Crystal, Symmetry, Functional, Calculated bandgap energy [eV], observed
BN, No. 42, HSE, 4.7, "BN (hexagonal, P63/mmc): band gap 6.0 eV (direct)"
CaC₂, No. 139, optB88-vdW, 1.4, -
NiFe₃, No. 65, GGA-PBEsol, 0.0, -
Cs6RbKAg4P4, Cm, HSE, 1.6, -